Calculated properties

compound  symmetry  functional  result
Ca7MgZn2  I4/mmm  r2SCAN  principal EFG component Vzz at the Mg site -0.77 ×10²¹ V/m²; ηQ(Mg) 0.00; Mg quadrupolar coupling magnitude 3.70 MHz; highest pure quadrupole resonance frequency of magnesium 1.11 MHz; principal EFG component Vzz at the Zn site -0.04 ×10²¹ V/m²
AuCa2NRh  #123  r2SCAN  principal EFG component Vzz at the Ca site -4.22 ×10²¹ V/m²; ηQ(Ca) 0.40; Ca quadrupolar coupling magnitude 4.16 MHz; highest pure quadrupole resonance frequency of calcium 0.877 MHz; principal EFG component Vzz at the Rh site -17.4 ×10²¹ V/m²; ηQ(Rh) 0.00
Mg5Ag2  C2/c  r2SCAN  principal EFG component Vzz at the Ag site 2.36 ×10²¹ V/m²; ηQ(Ag) 0.18
GaGd3O  #221  r2SCAN  principal EFG component Vzz at the Gd site -13.3 ×10²¹ V/m²; ηQ(Gd) 0.16; Gd quadrupolar coupling magnitude 408 MHz; highest pure quadrupole resonance frequency of gadolinium 205 MHz; principal EFG component Vzz at the Ga site 0.73 ×10²¹ V/m²; ηQ(Ga) 0.00
AgCoZr4  #123  r2SCAN  principal EFG component Vzz at the Co site -1.79 ×10²¹ V/m²; ηQ(Co) 0.00; Co quadrupolar coupling magnitude 18.1 MHz; highest pure quadrupole resonance frequency of cobalt 3.89 MHz; principal EFG component Vzz at the Ag site -4.70 ×10²¹ V/m²; ηQ(Ag) 0.00
Eu3Sc2O7  Cmc21  r2SCAN  principal EFG component Vzz at the Sc site 1.19 ×10²¹ V/m²; ηQ(Sc) 0.76; Sc quadrupolar coupling magnitude 6.34 MHz; highest pure quadrupole resonance frequency of scandium 1.28 MHz
Fr2KCu2Cl6  C2/m  r2SCAN+rVV10  principal EFG component Vzz at the Fr site -4.22 ×10²¹ V/m²; ηQ(Fr) 0.61; principal EFG component Vzz at the K site -1.26 ×10²¹ V/m²; ηQ(K) 0.68; K quadrupolar coupling magnitude 1.84 MHz; highest pure quadrupole resonance frequency of potassium 0.988 MHz
Cs2KTlCl6  Fm-3m  r2SCAN+rVV10  principal EFG component Vzz at the Cs site 0.00 ×10²¹ V/m²; principal EFG component Vzz at the K site 0.00 ×10²¹ V/m²; principal EFG component Vzz at the Tl site 0.00 ×10²¹ V/m²; principal EFG component Vzz at the Cl site 12.0 ×10²¹ V/m²; ηQ(Cl) 0.00; Cl quadrupolar coupling magnitude 23.7 MHz
RbBi(SeO4)2  R-3  r2SCAN  principal EFG component Vzz at the Rb site 3.15 ×10²¹ V/m²; ηQ(Rb) 0.00; Rb quadrupolar coupling magnitude 10.2 MHz; highest pure quadrupole resonance frequency of rubidium 5.08 MHz; principal EFG component Vzz at the Bi site -3.30 ×10²¹ V/m²; ηQ(Bi) 0.00
CoHPSr  #129  r2SCAN  principal EFG component Vzz at the Sr site -1.42 ×10²¹ V/m²; ηQ(Sr) 0.00; Sr quadrupolar coupling magnitude 10.5 MHz; highest pure quadrupole resonance frequency of strontium 1.75 MHz; principal EFG component Vzz at the Co site -2.86 ×10²¹ V/m²; ηQ(Co) 0.00
FeO6OsSr2  #225  r2SCAN+U  principal EFG component Vzz at the O site 7.65 ×10²¹ V/m²; ηQ(O) 0.00; O quadrupolar coupling magnitude 4.73 MHz; highest pure quadrupole resonance frequency of oxygen 1.42 MHz
Rh4SnY  #216  r2SCAN  principal EFG component Vzz at the Y site 0.00 ×10²¹ V/m²; principal EFG component Vzz at the Rh site -1.61 ×10²¹ V/m²; ηQ(Rh) 0.00; principal EFG component Vzz at the Sn site 0.00 ×10²¹ V/m²
YCuZnGa2  I-4m2  r2SCAN  principal EFG component Vzz at the Zn site -1.37 ×10²¹ V/m²; ηQ(Zn) 0.00; Zn quadrupolar coupling magnitude 4.04 MHz; highest pure quadrupole resonance frequency of zinc 1.21 MHz; principal EFG component Vzz at the Ga site 2.06 ×10²¹ V/m²; ηQ(Ga) 0.29
MgMn5O24P6Ti  #1  r2SCAN+U  principal EFG component Vzz at the Mg site 2.25 ×10²¹ V/m²; ηQ(Mg) 0.72; Mg quadrupolar coupling magnitude 10.8 MHz; highest pure quadrupole resonance frequency of magnesium 3.00 MHz; principal EFG component Vzz at the Ti site 1.73 ×10²¹ V/m²; ηQ(Ti) 0.42
La3O14PrZr4  #166  r2SCAN  principal EFG component Vzz at the La site -16.0 ×10²¹ V/m²; ηQ(La) 0.02; La quadrupolar coupling magnitude 79.8 MHz; highest pure quadrupole resonance frequency of lanthanum 17.1 MHz
AuNb2Ta3  #123  r2SCAN  principal EFG component Vzz at the Nb site 5.21 ×10²¹ V/m²; ηQ(Nb) 0.00; Nb quadrupolar coupling magnitude 40.3 MHz; highest pure quadrupole resonance frequency of niobium 6.71 MHz
BrInO3Te  #14  r2SCAN+rVV10  principal EFG component Vzz at the Br site -21.0 ×10²¹ V/m²; ηQ(Br) 0.36; Br quadrupolar coupling magnitude 157 MHz; highest pure quadrupole resonance frequency of bromine 80.0 MHz
VPt2Zn  P4/mmm  r2SCAN  principal EFG component Vzz at the V site 3.66 ×10²¹ V/m²; V quadrupolar coupling magnitude 4.60 MHz; highest pure quadrupole resonance frequency of vanadium 0.985 MHz; principal EFG component Vzz at the Zn site -0.76 ×10²¹ V/m²; ηQ(Zn) 0.55
Ga2GeZr5  #140  r2SCAN  principal EFG component Vzz at the Ga site -4.52 ×10²¹ V/m²; ηQ(Ga) 0.79; Ga quadrupolar coupling magnitude 18.7 MHz; highest pure quadrupole resonance frequency of gallium 10.3 MHz; principal EFG component Vzz at the Ge site 2.08 ×10²¹ V/m²; ηQ(Ge) 0.00
BBiNi2O10P2  #11  r2SCAN+U  principal EFG component Vzz at the P site 2.17 ×10²¹ V/m²; ηQ(P) 0.57
AsKS3  #4  r2SCAN+rVV10  principal EFG component Vzz at the K site 0.52 ×10²¹ V/m²; ηQ(K) 0.80; K quadrupolar coupling magnitude 0.758 MHz; highest pure quadrupole resonance frequency of potassium 0.417 MHz; principal EFG component Vzz at the As site -22.7 ×10²¹ V/m²; ηQ(As) 0.33
Ti2CrCoIr2Ga2  P-4m2  r2SCAN  principal EFG component Vzz at the Ga site -0.93 ×10²¹ V/m²; ηQ(Ga) 0.65; Ga quadrupolar coupling magnitude 3.86 MHz; highest pure quadrupole resonance frequency of gallium 2.06 MHz
CrInMnO4  #74  r2SCAN+U  principal EFG component Vzz at the Mn site 0.62 ×10²¹ V/m²; ηQ(Mn) 0.31; Mn quadrupolar coupling magnitude 4.91 MHz; highest pure quadrupole resonance frequency of manganese 1.45 MHz; principal EFG component Vzz at the In site -6.41 ×10²¹ V/m²; ηQ(In) 0.73
BaO7SrTa2  #71  r2SCAN  principal EFG component Vzz at the Ba site -16.5 ×10²¹ V/m²; ηQ(Ba) 0.57; Ba quadrupolar coupling magnitude 94.3 MHz; highest pure quadrupole resonance frequency of barium 49.7 MHz; principal EFG component Vzz at the Ta site -14.6 ×10²¹ V/m²; ηQ(Ta) 0.49